Formula  Space group  Theory  Remark  Result
AgIn$_{2}$NiSb$_{2}$  F222, no. 22  hybrid DFT (HSE06)  -  unit cell volume (24 atoms) 508.8 Å³
MgNi$_{4}$Al$_{3}$  R$\bar{3}$m, no. 166  DFT (r2SCAN)  -  volume of the unit cell (hexagonal axes) 291.4 Å³; number of atoms in the cell 24
Ta$_{3}$Mn$_{2}$Fe  P4/mmm, no. 123  DFT (r2SCAN)  -  cell volume V (Z = 1) 85.02 Å³; volume per atom 14.17 Å³
Ca2ZnCdSi2  C2/m  SG4  -  unit cell volume (24 atoms) 514.1 Å³
LaCoGe3  I4mm  DFT (PBEsol)  -  cell volume (10 atoms) 181.0 Å³
spinel CdAl$_{2}$O$_{4}$  -  r²SCAN+D3(BJ)  -  unit-cell volume 584.5 Å³; number of formula units Z 8
La4Rh3Au  Pmm2  DFT (r2SCAN)  -  volume of the unit cell 196.6 Å³; number of formula units Z 1; volume per atom 24.57 Å³
FrRb$_{4}$Au$_{5}$  P4/mmm, no. 123  DFT (r2SCAN)  -  conventional cell volume (Z = 1) 356.4 Å³; volume per atom 35.64 Å³
HfZrO$_{4}$  Pc, no. 7  DFT (PBE)  -  conventional cell volume (12 atoms) 142.2 Å³
AlS  P63/mmc  rev-vdW-DF2  -  unit cell volume 174.9 Å³; number of atoms in the cell 8
TaSi2CGe2  P3m1  AM05  -  unit cell volume (6 atoms) 91.96 Å³
perovskite NaSbO3  Pnma  DFT (r2SCAN)  -  volume of the unit cell 226.0 Å³; number of atoms in the cell 20; volume per atom 11.30 Å³
Ti$_{7}$Ru  I4/mmm, no. 139  r²SCAN-L  -  cell volume (16 atoms) 262.6 Å³
ZnLa$_{2}$P$_{2}$Te  P$\bar{6}$m2, no. 187  PET-OMat-S (machine-learned potential)  -  volume of the conventional unit cell 201.7 Å³; number of atoms in the cell 6
Mg$_{4}$Te$_{3}$Se  Pmn2$_{1}$, no. 31  r²SCAN+rVV10  -  volume of the unit cell 502.4 Å³; number of atoms in the cell 16
C$_{12}$H$_{28}$BrN  I$\bar{4}$, no. 82  r²SCAN+rVV10  -  unit cell volume (Z = 2) 686.3 Å³
alpha-YSF  P4/nmm, no. 129  B3PW91  -  cell volume V 97.22 Å³; number of atoms in the cell 6
W9Re  P-1  DFT (r2SCAN)  -  unit cell volume (10 atoms) 157.9 Å³
CuHg$_{3}$Te$_{4}$  P$\bar{4}$3m, no. 215  DFT (r2SCAN)  -  unit-cell volume 258.4 Å³; number of atoms in the cell 8; volume per atom 32.30 Å³
TiS$_{2}$  P6$_{3}$/mmc, no. 194  DFT (LDA)  -  conventional cell volume (Z = 2) 105.8 Å³
Sr3MgTa2O9  P-3m1  r²SCAN+rVV10  -  unit cell volume (Z = 1) 191.0 Å³; volume per atom 12.73 Å³
SrAl$_{13}$Bi$_{3}$Sb$_{10}$Te  P3m1, no. 156  r²SCANh  -  volume of the unit cell 850.9 Å³; number of atoms in the cell 28
SrAu$_{3}$Ga$_{2}$  P6/mmm, no. 191  DFT (r2SCAN)  doubtful  unit-cell volume (Z = 1) 123.9 Å³
SrCa  R-3m  r²SCAN+D3(BJ)  -  cell volume (hexagonal axes, 6 atoms) 291.4 Å³